Q: What does DFT-PBEsol give for ZrTa₂TiSi₂ [No. 8]?
A: The unit cell volume is 195.7 Å³ and the number of formula units Z is 2.

Q: What does DFT-PBE give for HoOs₂B₂ [No. 70]?
A: The unit cell volume (40 atoms) is 584.4 Å³ and the volume per atom is 14.61 Å³.

Q: What does DFT (r2SCAN) give for Sr₂AuSb [No. 225]?
A: The unit cell volume (Z = 4) is 490.8 Å³ and the volume per atom is 30.68 Å³.

Task: estimate the DFT (r2SCAN) result for CsMgWN₃ [No. 20].
Answer: unit cell volume (24 atoms) 550.8 Å³

Q: What does DFT (LDA) give for Ti₆InGe [No. 187]?
A: The unit cell volume is 127.8 Å³ and the number of formula units Z is 1.

Task: estimate the DFT (r2SCAN) result for Co₄RuBe₂₀Al₄Si [No. 160].
Answer: unit cell volume (hexagonal axes) 788.4 Å³, number of formula units Z 3 and volume per atom 8.760 Å³

Task: estimate the DFT (r2SCAN) result for BaSnSb₂S₆ [No. 11].
Answer: unit cell volume (20 atoms) 518.8 Å³ and volume per atom 25.94 Å³

Task: estimate the MACE-MPA-0 (machine-learned potential) result for LaLuO3 [P3m1].
Answer: unit cell volume 73.37 Å³ and number of atoms in the cell 5

Q: What does DFT (LDA) give for Sr₂RuAgN [No. 123]?
A: The unit cell volume is 104.3 Å³ and the number of atoms in the cell is 5.

Task: estimate the r²SCAN+U result for V2O5 [P4/nmm].
Answer: unit cell volume 181.7 Å³ and number of formula units Z 2

Q: What does PET-OMAD-S (machine-learned potential) give for CsVOBrCl3 [P1]?
A: The unit cell volume (Z = 1) is 194.9 Å³.

Task: estimate the r²SCAN+D4 result for Al₄As₃Sb [No. 8].
Answer: unit cell volume 774.0 Å³ and number of formula units Z 4